{"compound": "antifluorite beryllium carbide", "method": "DFT (r2SCAN)", "unit cell volume [Å³]": 80.68, "number of formula units Z": 4, "volume per atom [Å³]": 6.723}
{"compound": "tetragonal Al₂TeS", "space_group": "P4/mmm, No. 123", "method": "WC", "unit cell volume [Å³]": 85.79, "number of formula units Z": 1}
{"compound": "tetragonal EuCoGe₃", "space_group": "I4mm, No. 107", "method": "DFT-PBEsol", "unit cell volume (10 atoms) [Å³]": 175.7}
{"compound": "MgRuZn6", "space_group": "C2/m", "method": "DFT (r2SCAN)", "cell volume V (16 atoms) [Å³]": 228.5}
{"compound": "Li2BaCaH6", "space_group": "Fm-3m", "method": "DFT (r2SCAN)", "volume of the unit cell [Å³]": 448.4, "number of formula units Z": 4, "volume per atom [Å³]": 11.21}
{"compound": "InAlPBi", "space_group": "P3m1", "method": "SevenNet-l3i5 (machine-learned potential)", "unit cell volume [Å³]": 120.6, "number of formula units Z": 1}
{"compound": "cubic EuB₆ (europium hexaboride)", "space_group": "Pm3̄m, No. 221", "method": "PBE+D3", "volume of the conventional unit cell [Å³]": 70.00, "number of formula units Z": 1}
{"compound": "orthorhombic Cs₂Co₄Se₃S", "space_group": "Amm2, No. 38", "method": "DFT-PBEsol", "cell volume [Å³]": 408.0, "number of atoms in the cell": 20, "volume per atom [Å³]": 20.40}